Simulation summary

Cd2TeO5 [C2/c]; r²SCAN; volume of the unit cell 411.8 Å³; number of formula units Z 4